Calculated properties

Compound	Space group	Method	Result
Co<sub>3</sub>Cu<sub>3</sub>O<sub>12</sub>Te<sub>2</sub>	I2<sub>1</sub>3, cubic	r²SCAN+U	enthalpy of formation -1.13 eV per atom
Fe<sub>6</sub>Pt<sub>5</sub>Rh	Immm, orthorhombic	DFT-r2SCAN	plasma frequency 6.09 eV; root-mean-square Fermi velocity 5.08 ×10⁵ m/s; ρλ 8.63 ×10⁻¹⁶ Ω m²; minimum unscreened plasma frequency 5.92 eV; maximum plasma energy ħω_p 6.23 eV; electrical resistivity times electron mean free path (ρ·λ) for transport along the best axis 7.67 ×10⁻¹⁶ Ω m²
cubic BaO<sub>3</sub>Os	-	DFT-r2SCAN	rigidity modulus 99.6 GPa; Young's modulus of elasticity 256 GPa; Poisson's ratio σ 0.28; crystallographic density D<sub>x</sub> 9.55 g/cm3; modulus of hydrostatic compression 196 GPa; universal anisotropy index A^U 0.23
PdAg2	C2/m	DFT-r2SCAN	product of resistivity and electron mean free path along the least favourable axis 12.5 ×10⁻¹⁶ Ω m²